First-principles data

cubic In7AlSb8 (F-43m) by HSE06 → calculated band gap 0.59 eV
trigonal Cr2PSe6 (P-31m) by r2SCAN+rVV10 → electric field gradient V_zz at Cr -0.60 ×10²¹ V/m², Cr-site field-gradient asymmetry parameter 0.57, modulus of the chromium nuclear quadrupole coupling e²Qq/h 2.19 MHz, maximum chromium nuclear quadrupole resonance (NQR) frequency 1.15 MHz, electric field gradient V_zz at P 0.76 ×10²¹ V/m², P-site field-gradient asymmetry parameter 0.37
tetragonal K5AgO2Po (P4/mmm) by r²SCAN → incompressibility 23 GPa
Pd6P (P21/c) by r²SCAN → Drude plasma frequency 3.27 eV, root-mean-square Fermi velocity 3.61 ×10⁵ m/s, product of resistivity and mean free path 18.4 ×10⁻¹⁶ Ω m², lowest Drude plasma frequency 3.15 eV, maximum plasma energy ħω_p 3.38 eV, resistivity–mean free path product along the best axis 17.4 ×10⁻¹⁶ Ω m²
NbTe3Se8 (C2/m) by HSE06+D3(BJ) → calculated band gap 0.00 eV
cubic V3Zn (Pm-3m) by r²SCAN → net magnetic moment μ 0.41 Bohr magnetons per atom
YAu2Zn (Fm-3m), 197Au Mössbauer spectrum by r²SCAN → quadrupolar splitting for Au 0.00 mm/s
monoclinic Mo2ReSSe5 (Cm), (001) biaxial strain, ε = -2.4% by mBEEF → density of states N(E) averaged over approximately E_F ± 0.2 eV 0.432 states/eV per atom
orthorhombic LaZn7 (Immm) by r²SCAN → unscreened free-electron (Drude) plasma energy 5.59 eV, minimum unscreened plasma energy over polarizations 5.01 eV, position of the lowest plasmon resonance 12.34 eV, −ε′/ε″ (633 nm) 0.36, solar absorptance of an opaque sample 32 %, visible light transmittance of a 10 nm film 21 %
monoclinic Sn2WO5 (P21/c) by r2SCAN+rVV10 → energy above the ground-state hull 29 meV atom⁻¹, cohesive energy (E_coh) 5.59 eV/atom, density 6.36 g/cm³, heat of formation with spin-orbit effects included -1.880 eV/atom
triclinic C8H6Br4 (P-1) by r2SCAN+rVV10 → Pugh ratio (K/G) 2.13, longitudinal sound velocity 2.61 km/s, transverse wave speed c_T 1.40 km/s, average sound velocity 1.57 km/s, Θ_D 193 K, minimum lattice thermal conductivity 0.51 W/mK
rhombohedral Sr3Lu4O9 (R32) by HSE06 → calculated minimum direct band gap 4.71 eV
α-Bi2O2(SeO3) (Aem2) by revPBE+D3 → E_form -1.11 eV/atom; vs measured: formation enthalpy = -959.49 kJ/mol (298.15 K, determinations scatter widely, none recommended, calorimetry)
Cd2SiO4 (I4/mmm) by r2SCAN, harmonic → min ω_opt(Γ) (r2SCAN, < 0 if imaginary) 102 1/cm, highest Γ-point phonon frequency without LO-TO splitting (r2SCAN) 795 1/cm, r2SCAN minimum phonon frequency ω_min over cell-doubling modes (< 0 if imaginary) -294 1/cm, r²SCAN minimum phonon frequency (negative if imaginary, otherwise set to 0) -294 1/cm, highest phonon frequency calculated with r2SCAN 915 1/cm
cubic Sc4PSe3 (Pm-3m), +2% equibiaxial strain in (111), other strain components zero by HSE06 → min. optical phonon freq. at Γ (imag. as negative) 78.28 1/cm
NaCl-type neodymium nitride by r2SCAN + SOC (remark: The undoped crystal's own electrons and holes change the coefficient by 10 μV/K or more up to 10¹⁹ per cm³ at 300 K, up to 10²⁰ at 600 K and up to 10²⁰ at 900 K, and the second set's often at heavier doping and lower temperature too. Those values, of which some even have their sign reversed, hang on the gap, and on giving electrons and holes the same relaxation time. r2SCAN usually makes a gap too narrow. In the DFT code and without spin-orbit coupling, HSE06 gives these bands a gap of 0.58 eV) → undoped Seebeck coefficient α at 300 K (scattering rate ∝ DOS) -193 uV/K, undoped Seebeck coefficient α at 600 K (scattering rate ∝ DOS) -128 uV/K, undoped Seebeck coefficient α at 900 K (scattering rate ∝ DOS) -106 uV/K
cubic Cs4CdU3O12 (Im-3m) by r²SCAN → U-site field-gradient asymmetry parameter 0.00
Tl2PuO2Cl4 (C2/m) by r2SCAN+U → plutonium 5f occupation number per atom 4.9, normalized first moment of the occupied Pu 5f projected density of states about the VBM -2.31 eV, oxygen 2p occupation number per atom 4.1, normalized first moment of the occupied O 2p projected density of states about the VBM -3.58 eV, chlorine 3p occupation number per atom 5.4, normalized first moment of the occupied Cl 3p projected density of states about the VBM -1.43 eV
monoclinic BaSrHfPtO6 (Cm) by WC (remark: doubtful: it includes the strain energy of another functional's geometry) → ΔE_mix vs. C2/m Sr2HfPtO6 and C2/m Ba2HfPtO6 12.38 meV atom⁻¹
BeSnAsP (I212121), at 600 K by r²SCAN → κ_L along a 11 W/mK, κ_L along b 11 W/mK, lattice thermal conductivity along the c axis 10 W/mK
orthorhombic CuAlCrO4 (Imma) by r2SCAN+U → net magnetic moment μ 0.29 Bohr magnetons per atom
Ag3AuI8 (C2/m) by r2SCAN+rVV10 → closest Au–I contact distance 2.67 Å, closest Ag–I contact distance 2.80 Å
monoclinic CaHPO3·H2O (P21/c) by r2SCAN+rVV10 shifted to the HSE06 gap → long-wavelength refractive index 1.60, high-frequency dielectric constant 2.55, refractive index at 589 nm 1.61, Δn(λ → ∞) 0.031, birefringence (λ = 589 nm) 0.031, Abbe number (ν_d) 73
glassy Al23.8Ca20.3O55.9 by r2SCAN+rVV10 (remark: a learned potential made the glass) → density 2.964 g/cm³, Young modulus 90.732 GPa, cation coordination number (mean) 5.011, avg. bond length 2.112 Å, energy of formation -3.262 eV/atom
triclinic C14H24F4N4Ti (P-1) by r2SCAN+rVV10 shifted to the HSE06 gap → principal refractive index at 589 nm (axis inclined 27° to c) 1.58, refractive index at 589 nm for light polarized at 23° to b 1.79, index of refraction at 589 nm along a principal axis tilted 53° from a 1.82
amorphous La58Ba42 oxide by r2SCAN with HSE06's shift (remark: a learned potential made the glass) → calculated optical band gap (Tauc) 4.33 eV, refractive index at 633 nm 2.007
Ba3Ge2B6O16 (P-1) by r²SCAN → effective mass of electrons 0.67 m0
monoclinic K2BiF8 (C2/m) by r²SCAN → E_form -2.26 eV/atom
Ca2BiO2(AsO4) (Cmc21), Sm on Ca's site by r2SCAN with HSE06 band edges → unpaired electron count excluding 4f shells at charge +1 0.00, unpaired electron count excluding 4f shells at charge 0 1, unpaired electron count excluding 4f shells at charge -1 0.00
Ag2VCl5 (Imm2) by r2SCAN+U+rVV10 → electron effective mass m_e* along the c direction 12 m0, effective mass of electrons along the crystallographic b axis 12 m0, electron mass parallel to the a-axis 35 m0
LaY2HfN4 (P2/m) by r²SCAN → N(E_F) 0.16 per eV per atom
Ti2Co3Sn (P-3m1) by r²SCAN → elastic modulus c11 308 GPa, elastic modulus c12 109 GPa, elastic modulus c13 93.7 GPa, elastic modulus c33 308 GPa, elastic modulus c44 91.2 GPa, elastic modulus c14 19.2 GPa